According to DFT-r2SCAN, Ta4NbRu (Cmmm) has a permittivity at 633 nm (ε1) of 2.1 and a permittivity at 633 nm (ε2) of 32.
According to r2SCAN+U and HSE06, CaCoTeO6 (C2) (remark: signs depend on the cell's orientation) has a piezoelectric strain coefficient (d34) of 1.2 pC/N and a piezoelectric strain coefficient (d36) of 0.4 pC/N.
At the DFT-r2SCAN level, Hf3Mn2Ga4 (C2/m) shows a calculated band gap of 0.00 eV.
According to DFT-r2SCAN, NbGe2 (Fddd) has an absorption of a small sphere in water (400 to 700 nm) of 9.2 μm²/μm³ and an absorption of a small sphere in water (700 to 1350 nm) of 3.2 μm²/μm³.
At the DFT (LDA) level, Ga5Al3As8 (P3m1) shows a calculated smallest direct gap of 0.752 eV.
At the r2SCAN+U level, triclinic FeVO4 (P-1) shows an energy above hull of 0.0 meV/atom and a density of 3.64 g/cm³. Measurements on it find a density of 3.68 g/cm³.
At the DFT-r2SCAN level, Sr8TlIn2 (C2/m) shows a mean Bader basin volume (Sr) of 28.2 Å³, a mean Bader basin volume (Tl) of 79.2 Å³ and a mean Bader basin volume (In) of 75.0 Å³.
At the DFT-r2SCAN level, NiPd3 (Pmm2) shows a volume of 14.2 Å³/atom.
According to DFT-r2SCAN, ScNi3Cu2 (P6/mmm) has a width of hyperbolic range of 0.00 eV and a mean interband ε2 from 800 to 2500 nm of 53.
According to DFT-r2SCAN, a niobium–barium defect pair (Nb_{Hf}–Ba_{Hf}) in monoclinic HfO2 has a lowest energy found relative to the nearest pair (charge -1, 4.54 Å apart) of 0.46 eV.
At the r2SCAN+U level, Sr2UAmO6 (P21/c) shows an energy above hull of 0.0 meV/atom and a density of 7.86 g/cm³.
At the DFT-r2SCAN level, VRu4Ge3 (I4/mmm) shows a calculated band gap of 0.00 eV.
At the r2SCAN + SOC level, holes in Tl2SnF6 (P-3m1) shows a Seebeck coefficient at 300 K (doping 1e+18 per cm³) of 822 μV/K, a Seebeck coefficient at 300 K (doping 1e+19 per cm³) of 624 μV/K, a Seebeck coefficient at 300 K (doping 1e+20 per cm³) of 425 μV/K and a Seebeck coefficient at 300 K (doping 1e+21 per cm³) of 225 μV/K.
At the DFT-r2SCAN level, BaPdF4 (I4/mcm) shows a highest phonon frequency of 558 cm-1, a highest longitudinal phonon frequency at gamma of 557 cm-1, a mean phonon frequency of 229 cm-1, a Debye temperature of the mean phonon frequency of 440 K, a widest phonon gap of 121 cm-1 and a zero point energy of 42.6 meV/atom.
At the r2SCAN+rVV10 level, a self-trapped electron in BaTb2S4 (Pnma) (remark: no self-trapped carrier was found) shows a trapping energy of 0.00 eV.
According to DFT-r2SCAN, a neutral bismuth monovacancy in rhombohedral BaBiO3 (R-3) (3a site (0, 0, 0), Bi-rich conditions) has a unrelaxed formation energy of 9.69 eV.
According to DFT-r2SCAN, Au7Al5 (C2/m) has a nearest neighbours (Au–Al) of 2.55 Å.
At the r2SCAN+rVV10 level, Li2HoYTe4 (P-3m1) (remark: 4f moments left out) shows a net moment of 0.00 μB/atom.
According to HSE12s, NbCoGa2 (P4/mmm) (-1% [100] uniaxial strain) has a density of states within about 0.2 eV of the Fermi level of 0.388 states/eV per atom, a spin polarisation near the Fermi level of -34.43 % and a largest spin moment on one atom of 1.908 μB.
According to DFT-r2SCAN, Na2UF8 (I4/mmm) has an elastic constant (C11) of 39.5 GPa, an elastic constant (C12) of 11.3 GPa, an elastic constant (C13) of 20.8 GPa, an elastic constant (C33) of 97.0 GPa, an elastic constant (C44) of 14.7 GPa and an elastic constant (C66) of 3.7 GPa.
At the SCAN+rVV10 level, Ti3Co2Cu2Al (Pmm2) shows a net moment of 0.22 μB/atom.
According to DFT-r2SCAN, Ca5(PO4)3Cl (P63/m) has a mean Bader charge (Ca) of 1.66 e, a mean Bader charge (P) of 3.87 e, a mean Bader charge (O) of -1.59 e and a mean Bader charge (Cl) of -0.83 e.
At the r2SCAN+rVV10 level, C24H22N4O8S2 (P-1) shows a nearest neighbours (O–S) of 1.45 Å.
According to DFT-r2SCAN, Sr2NiRhIn4 (Amm2) has a plasma frequency of 4.08 eV, a rms Fermi velocity of 5.67 ×10⁵ m/s, a resistivity times mean free path of 17.7 ×10⁻¹⁶ Ω m², a lowest plasma frequency of 3.39 eV, a highest plasma frequency of 4.40 eV and a resistivity times mean free path along best axis of 14.8 ×10⁻¹⁶ Ω m².